Calculated properties

We ran r2SCAN+rVV10 on SrZrB2O6 in R-3, No. 148 and found that its conventional cell volume (hexagonal axes) is 363.3 Å³, its number of atoms in the cell is 30 and its volume per atom is 12.11 Å³.
When Hf2N (hafnium nitride) in I4_1/amd, No. 141 is calculated with PET-OMat-S (machine-learned potential), the unit-cell volume is 188.8 Å³ and the number of atoms in the cell is 12.
We ran r2SCAN+rVV10 on Y4CBi2 in I4/mmm, No. 139 and found that its cell volume is 369.2 Å³ and its number of formula units Z is 2.
We ran AM05 on Laves phase Bi2Cs in Fd-3m, No. 227 and found that its cell volume is 899.3 Å³ and its number of atoms in the cell is 24.
We ran PBE on TlCr5Se8 (thallium chromium selenide) in C2/m, No. 12 and found that its volume of the unit cell is 596.1 Å³ and its number of formula units Z is 2.
When Li2RhO3 (lithium rhodium oxide) in Immm, No. 71 is calculated with MACE-MPA-0 (machine-learned potential), the unit cell volume is 109.8 Å³ and the number of formula units Z is 2.
We ran MACE-MPA-0+D3(BJ) (machine-learned potential) on GeO2 in P6_3/mmc, No. 194 and found that its cell volume is 254.6 Å³ and its number of formula units Z is 4.
We ran r2SCAN+rVV10 on ZrHfAsBr2 in P3m1, No. 156 and found that its cell volume V is 121.3 Å³ and its number of formula units Z is 1.
When KLaGe2O6 in Imm2 is calculated with LC-ωPBE (remark: doubtful), the volume of the unit cell is 215.4 Å³, the number of atoms in the cell is 20 and the volume per atom is 10.77 Å³.
We ran LDA on CdMg3Te2S2 in Cmm2, No. 35 and found that its cell volume is 433.7 Å³ and its number of formula units Z is 2.
When K3WS4 in I-43m is calculated with MS-B86bl, the cell volume is 501.2 Å³ and the number of atoms in the cell is 16.
We ran PBEsol on HfZr4C5 (hafnium zirconium carbide) in I4/mmm, No. 139 and found that its conventional cell volume (20 atoms) is 252.4 Å³.
When LiAsF6 in Fm-3m is calculated with r2SCAN+SOC, the unit-cell volume is 421.9 Å³ and the number of atoms in the cell is 32.
We ran r²SCAN on Cu3RuO5 (copper ruthenium oxide) in P2/m, No. 10 and found that its unit cell volume (Z = 8) is 771.8 Å³.
We ran PBEsol on Pd8Ge3Si in Pmm2, No. 25 and found that its cell volume (12 atoms) is 173.3 Å³.
We ran r²SCAN on BaCa2P2 (barium calcium phosphide) in P-3m1, No. 164 and found that its cell volume V is 154.8 Å³ and its number of atoms in the cell is 5.